| Formula | Symmetry | Case | Theory | Remark | Result |
|---|---|---|---|---|---|
| stibiocolumbite (NbSbO4) | - | - | DFT (r2SCAN) | - | Vzz at the Nb nucleus 7.98 ×10²¹ V/m²; Nb quadrupolar asymmetry parameter ηQ 0.41; absolute value of the nuclear quadrupole coupling constant of niobium 61.8 MHz; highest nuclear quadrupole resonance frequency of niobium 10.2 MHz; Vzz at the Sb nucleus -34.2 ×10²¹ V/m²; Sb quadrupolar asymmetry parameter ηQ 0.24 |
| CoTi3Cu4 | P4mm | +5.4% shear strain between [110] and [001] | EV93 | - | density of states N(E) averaged over approximately EF ± 0.2 eV 1.038 states/eV per atom |
| Sr2Zn2O2SeS | P3m1 | Li dopant on a Sr site (Li_Sr), site 1b at 1/3 2/3 0.49 | r2SCAN with HSE06 band edges | further charges may be stable | number of unpaired electrons (q = 0) 1; number of unpaired electrons (q = -1) 0.00 |
| Hf3AlN | Cmcm | - | DFT (r2SCAN) | - | RMS atomic displacement (Hf, a axis, 298 K) 0.057 Å; b-axis RMS displacement of Hf at 298 K 0.060 Å; √⟨u_c²⟩ of Hf at 298 K 0.059 Å; RMS atomic displacement (Al, a axis, 298 K) 0.080 Å; b-axis RMS displacement of Al at 298 K 0.068 Å; √⟨u_c²⟩ of Al at 298 K 0.065 Å |
| ScGe3BiTe6 | R3m | at 2 GPa | DFT-LDA | - | calculated band gap 0.00 eV |
| TlPuBr5 | C2/c | - | r2SCAN+rVV10 shifted to the HSE06 gap | - | n∞ 2.14; clamped-ion dielectric permittivity ε(∞) 4.56; index of refraction n for 589 nm light 2.49; long-wavelength birefringence 0.118; 589 nm birefringence 0.185; direct absorption onset at α = 1 μm⁻¹ 1.82 eV |
| TlPaO3 | Pm-3m | - | DFT (r2SCAN) | - | formation energy per atom -2.96 eV per atom |
| Fe7Ni3 | C2/m | - | DFT (r2SCAN) | - | dNN(Fe–Ni) 2.43 Å; NN Fe–Fe separation 2.45 Å |
| LaEuPt2Ge4 | Amm2 | - | DFT (r2SCAN) | - | ρλ product along the least favorable axis 43.4 ×10⁻¹⁶ Ω m² |
| glassy In2O3-SnO2-Ga2O3-Al2O3 (molar ratio 39.4:42.5:11:7.1) | - | - | r2SCAN+rVV10 | a learned potential made the glass | vibrational specific heat (harmonic, T = 100 K) 0.170 J/g·K; vibrational specific heat (harmonic, T = 150 K) 0.249 J/g·K; vibrational specific heat (harmonic, T = 200 K) 0.311 J/g·K; vibrational specific heat (harmonic, T = 250 K) 0.358 J/g·K; vibrational specific heat (harmonic, T = 300 K) 0.392 J/g·K; vibrational specific heat (harmonic, T = 400 K) 0.436 J/g·K |
| Sr2PdIn7 | P-4m2 | - | DFT (r2SCAN) | - | interband part of Im ε(ω) at a photon energy of 0.5 eV 54; interband part of Im ε(ω) at a photon energy of 0.75 eV 35; interband part of Im ε(ω) at a photon energy of 1 eV 22; interband part of Im ε(ω) at a photon energy of 1.25 eV 19; interband part of Im ε(ω) at a photon energy of 1.5 eV 32; interband part of Im ε(ω) at a photon energy of 2 eV 25 |
| SbAsS3 | Pnma | - | G0W0@r2SCAN (with r2SCAN's spin-orbit coupling added) | - | calculated lowest direct energy gap at the G0W0 level including spin–orbit interaction 2.07 eV; calculated difference between the direct and fundamental band gaps (G0W0+SOC) 0.15 eV |
| Sc4Pb2N | I4/mmm | - | DFT (r2SCAN) | - | average partial charge on scandium by Bader partitioning 1.51 e; average partial charge on lead by Bader partitioning -2.00 e; average partial charge on nitrogen by Bader partitioning -2.04 e |
| YSc3O8 | Cm | -1.6% biaxial strain in the (010) plane | DFT-LDA | - | calculated lowest direct band-gap energy E_dir 3.486 eV |
| CsMnSn2Cl8 | P-1 | - | r2SCAN+U+rVV10 | - | E above hull 128 meV atom⁻¹; mass density 3.38 g/cm³; formation energy per atom including spin-orbit coupling -1.383 eV per atom |
| Ce2CuScS5 | Cmc21 | - | DFT (r2SCAN) | - | effective mass of electrons along the crystallographic a axis 0.98 m0; conduction-band effective mass along c 1.3 m0; effective electron mass in the b direction 2.1 m0 |
| BaGeN2 | Cmce | - | DFT (r2SCAN) | - | vibrational Helmholtz free energy at 50 K 61 meV atom⁻¹; vibrational Helmholtz free energy at 100 K 58 meV atom⁻¹; vibrational Helmholtz free energy at 200 K 45 meV atom⁻¹; vibrational Helmholtz free energy at 298 K 24 meV atom⁻¹; vibrational Helmholtz free energy at 600 K -78 meV atom⁻¹; vibrational Helmholtz free energy at 1000 K -269 meV atom⁻¹ |
| BeCdSn2SbAs3 | Cm | -1.2% biaxial strain in the (001) plane | hybrid DFT (HSE06) | doubtful: the gap is so narrow that the bands may be crossed or inverted | calculated lowest direct band-gap energy E_dir 0.382 eV |
| Mg3CuAu12 | P4/mmm | - | DFT (r2SCAN) | - | Cu 3d partial density of states at the Fermi level per eV per Cu atom 0.070; Au 5d partial density of states at the Fermi level per eV per Au atom 0.10 |
| CaBiInCl6 | P-31c | - | r2SCAN+rVV10 | - | E above hull 84 meV atom⁻¹; cohesive energy of the solid 3.38 eV per atom; mass density 3.37 g/cm³; formation energy per atom including spin-orbit coupling -1.633 eV per atom |
| La6MgSn2S14 | P3 | n-type carriers | r2SCAN with spin–orbit coupling | - | Seebeck coefficient at 900 K and a carrier concentration of 1e+18 cm⁻³ -757 uV/K; Seebeck coefficient at 900 K and a carrier concentration of 1e+19 cm⁻³ -558 uV/K; Seebeck coefficient at 900 K and a carrier concentration of 1e+20 cm⁻³ -360 uV/K; Seebeck coefficient at 900 K and a carrier concentration of 1e+21 cm⁻³ -164 uV/K |
| B2 MgTl | Pm-3m | - | DFT (r2SCAN) | - | shear modulus 5 GPa; Young's modulus of elasticity 15 GPa |
| K5NaI6 | C2/m | - | r2SCAN with spin–orbit coupling | - | magnitude of the valence-band spin splitting 0.00 meV; valence-band spin-splitting coefficient α 0.00 eV Å; CB spin splitting 0.00 meV; conduction-band spin-splitting constant α 0.00 eV Å |
| V2PdPt | P4/mmm | - | DFT (r2SCAN) | - | absolute local spin moment on V including SOC 1.22 μB |
| Sr2MgBi2 | Cmc21 | - | r2SCAN+rVV10 | - | shear modulus 18.9 GPa; Young's modulus of elasticity 47.2 GPa; Poisson coefficient 0.25; mass density 5.82 g/cm³; hydrostatic bulk modulus 28.6 GPa; universal anisotropy factor AU 1.3 |
| Bi2O2S(011) [Pnnm] on a BaTiO3(100) [P4mm] substrate | - | - | r2SCAN+rVV10 with HSE06 band edges | - | valence band offset ΔEv (positive if lower in BaTiO3) 1.05 eV |
| ordered MgTe0.75S0.25 | Pmn21 | Mg self-interstitial (Mg_i) | hybrid DFT (HSE06) | further charges may be stable | charge-state transition level (+2/+1) referenced to the VBM 2.21 eV; charge-state transition level (+2/+1) under the CBM 1.13 eV; charge-state transition level (+1/0) referenced to the VBM 2.71 eV; charge-state transition level (+1/0) under the CBM 0.62 eV |
| glassy Ta2O5-GeO2 (molar ratio 90.5:9.5) | - | - | r2SCAN+rVV10 | a learned potential made the glass; this method failed its lab check; its conductivities tend to be low | Allen–Feldman (AF) thermal conductivity at T = 300 K 0.644 W/mK; thermal diffusivity D at T = 300 K 0.303 mm²/s |
| C15H12BrN3O | P21 | - | r2SCAN with spin–orbit coupling | - | magnitude of the valence-band spin splitting 1 meV; CB spin splitting 2 meV |
| WFe3 | Pm-3m | - | DFT (PBEsol) | - | total magnetic moment per atom 0.46 μB per atom |
| La2RuZnC | P4/mmm | - | DFT (r2SCAN) | - | bare Drude plasma energy 3.86 eV; minimum unscreened plasma energy over polarizations 3.76 eV; −Re(ε)/Im(ε) at a wavelength of 633 nm 0.32; solar-weighted absorptance of an optically thick sample 43 %; daylight transmittance of a 10 nm film 30 % |
| MnAuNiAl | Pmmm | - | DFT (PBEsol) | not the ground state | atomic orbital magnetic moment (most magnetic element) 0.019 μB; VRH shear modulus G 61.84 GPa; polycrystalline Young's modulus (Hill) 164.7 GPa; Poisson's ratio (Voigt–Reuss–Hill average) 0.331; longitudinal wave velocity of the polycrystalline aggregate 4.833 km/s; isotropic aggregate VS 2.427 km/s |